First-principles data

At the r²SCAN level, GeSi7 (P1) shows a D_calc of 2.73 g/cm3, an E_compound − E_competing phases of 3 meV atom⁻¹ and an E_coh per atom of 4.57 eV atom⁻¹.
At the r²SCAN level, In4NiC2 (P-3) shows a D_calc of 6.68 g/cm3, an E_compound − E_competing phases of 29 meV atom⁻¹, an E_coh per atom of 4.27 eV atom⁻¹ and a D(E_F) of 0.26 per eV per atom.
According to r²SCAN, tau-boride Co21Hf2B6 has a D_calc of 9.45 g/cm3, an E_compound − E_competing phases of 44 meV atom⁻¹, an E_coh per atom of 5.36 eV atom⁻¹ and a D(E_F) of 0.95 per eV per atom.
According to r²SCAN+rVV10, Ga2Mg2PN5 (P1) has a D_calc of 4.35 g/cm3, an E_compound − E_competing phases of 17 meV atom⁻¹ and an E_coh per atom of 4.70 eV atom⁻¹.